Simulation summary

When H₆O₂ICl (space group R3m, #160) (-3% equibiaxial strain in (0001), other strain components zero) is calculated with HSE06+D3, the mean distance to the nearest neighbour is 1.227 Å, the shortest distance from I to its first shell of neighbours is 2.252 Å and the longest distance from I to its first shell of neighbours is 2.252 Å.

We ran r2SCAN shifted to the HSE06 gap on Mg2AlSbO6 (space group R3) and found that its onset of direct absorption at 1 per μm is 5.32 eV, its calculated onset above band gap is 0.13 eV, its onset of direct absorption at 10 per μm is 5.89 eV, its direct absorption at 589 nm is 0.00 per μm and its efficiency of an ideal solar cell 0.5 μm thick by direct absorption is 0.0 %.

We ran r2SCAN+U on NaSr3CoO6 (space group R-3c) and found that its distance to the next valence band of its spin is 0.00 eV.

When ammonium tetrafluoroaluminate (NH₄AlF₄) (space group P4₂/mbc, #135) is calculated with r2SCAN+rVV10, the distance to the next valence band is 0.00 eV.